AuAgF6 (No. 148) by DFT-r2SCAN (remark: doubtful: two programs disagree under PBEsol) → cell volume V (hexagonal axes, 24 atoms) 403.7 Å³
Ta3BeB5 (No. 155) by DFT-r2SCAN → cell volume V (hexagonal axes) 251.9 Å³, number of formula units Z 3, volume per atom 9.330 Å³
InAlB2Sb3P (No. 25) by DFT-HSE06 → unit cell volume 178.1 Å³, number of atoms in the cell 8
K9Al3H4F14 (P21/c) by DFT-r2SCAN → conventional cell volume 924.0 Å³, number of formula units Z 2, volume per atom 15.40 Å³
HfZr2N3 (No. 164) by PBE+rVV10L → unit cell volume 71.43 Å³, number of formula units Z 1, volume per atom 11.90 Å³
SnGe5Si2 (No. 38) by GFN1-xTB (tight binding) → cell volume 393.8 Å³, number of formula units Z 2, volume per atom 24.61 Å³
Sr8ZnSn2 (No. 12) by DFT-r2SCAN → unit cell volume 886.2 Å³, number of atoms in the cell 22, volume per atom 40.28 Å³
Cs3PS3 (No. 160) by SevenNet-l3i5 (machine-learned potential) → unit cell volume (hexagonal axes, 21 atoms) 789.4 Å³, volume per atom 37.59 Å³
ordered Sn0.25Si0.75O2 (No. 42) by rigid-ion Morse (force field) → cell volume 976.8 Å³, number of atoms in the cell 48
LaCu2O4 (No. 88) by DFT-PBEsol → cell volume (Z = 4) 331.0 Å³
ScIn3S6 (No. 148) by DFT-HSE06 → cell volume (hexagonal axes, Z = 6) 1310 Å³, volume per atom 21.84 Å³
Sr2Pd2Sb (C2/c) by r²SCAN+rVV10 → volume of the conventional unit cell 493.8 Å³, number of atoms in the cell 20
VPS3 (No. 12) by HSE06+D3 → volume of the conventional unit cell 365.8 Å³, number of formula units Z 4
MnFe3PdNi5 (No. 25) by SevenNet-l3i5 (machine-learned potential) → cell volume (10 atoms) 117.5 Å³
Tb2Tc2O7 (No. 227) by DFT-r2SCAN → unit cell volume (Z = 8) 1075 Å³
BN (No. 187) by DFT-PBE → cell volume V 11.85 Å³, number of atoms in the cell 2
Li4SrSe2Br2 (No. 123) by DFT-PBEsol → volume of the conventional unit cell 224.4 Å³, number of formula units Z 1
CaMgGe (Pnma) by DFT-r2SCAN → volume of the conventional unit cell (Z = 4) 277.3 Å³
ZrPd6Zn (No. 123) by DFT-r2SCAN → unit cell volume 122.6 Å³, number of formula units Z 1
Sc4GaC2Bi (No. 187) by r²SCAN+rVV10 → cell volume 142.8 Å³, number of atoms in the cell 8
Rb2CaBr4 (No. 139) by LAK → volume of the conventional unit cell 547.1 Å³, number of formula units Z 2
Rb3Mn2O2F7 (No. 15) by PBE+U → unit cell volume (56 atoms) 964.3 Å³
CsK2B4PO10 (No. 2) by DFT-r2SCAN → cell volume (Z = 2) 496.1 Å³
K3Cu3P2 (No. 166) by PET-OMat-S+D3(BJ) (machine-learned potential) → unit cell volume (hexagonal axes) 528.8 Å³, number of formula units Z 3
IrPtSi2 (P4/mmm) by RPBE → unit cell volume (Z = 1) 56.81 Å³, volume per atom 14.20 Å³
Pb2ZrSnS6 (No. 8) by DFT-PBEsol → volume of the conventional unit cell 531.2 Å³, number of atoms in the cell 20, volume per atom 26.56 Å³
Nb2Rh2AlSb (No. 122) by DFT-PBEsol → unit cell volume (Z = 4) 440.5 Å³
B2SeS2 (No. 8) by r²SCAN+rVV10 → volume of the unit cell (30 atoms) 755.4 Å³, volume per atom 25.18 Å³
Pd2RhSe6 (No. 148) by DFT-r2SCAN → unit cell volume (hexagonal axes) 550.0 Å³, number of formula units Z 3
Sr4HfO6 (R-3c) by DFT-r2SCAN → cell volume (hexagonal axes) 1034 Å³, number of formula units Z 6
Mo4SeTe7 (No. 6) by PBE+D3(BJ) → volume of the unit cell 284.4 Å³, number of formula units Z 1
PbHfBr6 (No. 163) by r²SCAN+rVV10 → volume of the conventional unit cell (16 atoms) 517.9 Å³